Calculated properties

ReV2S2Se4 in P3m1
functional: rev-vdW-DF2
volume: 19.9 Å³/atom

trigonal AlSbTe$_3$ in P$\bar{3}$m1, no. 164
functional: rev-vdW-DF2
barrier to sliding, at the harder gap if there are two: 3.43 meV/Å²

rhombohedral CdHgPb$_2$S$_3$Se in R3m, no. 160, 2 + 2 superlattice
functional: MACE-MPA-0 (machine-learned potential)
energy of formation: -0.38 eV/atom

monoclinic Rb$_2$CO$_3$ (rubidium carbonate) in P2$_1$/c, no. 14
functional: vdW-DF-cx
lattice constant a: 5.864 Å
lattice constant b: 10.055 Å
lattice constant c: 7.329 Å
cell angle β: 98.82 degrees

orthorhombic chromium manganese aluminum boride (CrMnAlB$_2$) in Amm2, no. 38
functional: DFT-r2SCAN
bulk modulus: 175 GPa

tetragonal copper arsenide (Cu$_8$As) in I4/mmm, no. 139
functional: DFT-r2SCAN
elastic constant (C11): 228 GPa
elastic constant (C12): 90.5 GPa
elastic constant (C13): 132 GPa
elastic constant (C33): 191 GPa
elastic constant (C44): 68.0 GPa
elastic constant (C66): 21.3 GPa

monoclinic yttrium iridium silicide (Y$_3$Ir$_2$Si$_4$) in C2/m, no. 12
functional: DFT-r2SCAN
interband ε2 (0.5 eV): 62
interband ε2 (0.75 eV): 30
interband ε2 (1 eV): 26
interband ε2 (1.25 eV): 25
interband ε2 (1.5 eV): 20
interband ε2 (2 eV): 16

HfZr5 in P6/mmm
functional: DFT-r2SCAN
superconducting temperature at other mu star (0.10): 1.3 K
superconducting temperature at other mu star (0.16): 0.31 K

orthorhombic Lu$_2$PoS$_2$ in Immm, no. 71
functional: r2SCAN+rVV10 shifted to the HSE06 gap
calculated onset above band gap: 0.36 eV
onset of direct absorption at 10 per μm: 2.61 eV
direct absorption at 589 nm: 0.00 per μm
efficiency of an ideal solar cell 0.5 μm thick by direct absorption: 11.7 %

monoclinic As$_2$P$_6$Sr$_5$ in C2/m, no. 12, temperature: 600, bands: hse06, carriers: holes, doping: 19
functional: r2SCAN's bands fitted to HSE06's (with spin-orbit coupling)
band gap of the bands used, in HSE06 with spin-orbit coupling: 1.61 eV

tetragonal ScZrPdZn intermetallic in P4mm, no. 99
functional: DFT-r2SCAN
absorption of a small sphere in water (400 to 700 nm): 21 μm²/μm³
absorption of a small sphere in water (700 to 1350 nm): 5.4 μm²/μm³

tetragonal LaZnAl$_3$ intermetallic in I$\bar{4}$m2, no. 119
functional: DFT-r2SCAN
mean Bader basin volume (La): 23.7 Å³
mean Bader basin volume (Zn): 21.5 Å³
mean Bader basin volume (Al): 19.4 Å³